RbY(TeO3)2 [No. 62] | DFT (r2SCAN) | B_0: 27 GPa
Tl3CdNi4O14 [R-3m] | DFT (r2SCAN) | B_0: 201 GPa
NiAu8 [No. 139] | PET-OMat-S (machine-learned potential) | B_0: 139 GPa
C4H8Cl2O2Sn [P21/c] | r²SCAN+rVV10 | B_0: 13 GPa
ZnFe(CO3)2 [No. 2] | r²SCAN+U | B_0: 130 GPa
VW [No. 74] | DFT (r2SCAN) | B_0: 254 GPa
In3GaS4 [R3m] | r²SCAN+rVV10 | B_0: 33 GPa
rock-salt SnTe [Fm-3m] | r²SCAN+rVV10 | B_0: 47 GPa; vs measured: bulk modulus = 45.7 GPa (cubic, single crystal, 80 K, from single-crystal elastic constants)
Hf2CoCuSn2 [No. 156] | DFT (r2SCAN) | B_0: 127 GPa
YAgHg2F8 [No. 119] | DFT (r2SCAN) | B_0: 97 GPa
Sc2Co3Sn [No. 194] | DFT (r2SCAN) | B_0: 119 GPa
Cs2Ru(NO)(C2O4)Cl3 [No. 2] | DFT (r2SCAN) | B_0: 14 GPa